TASK gives CaCdSeS (P3m1, trigonal) a calculated TASK lowest direct band gap minus fundamental band gap of 0.00 eV.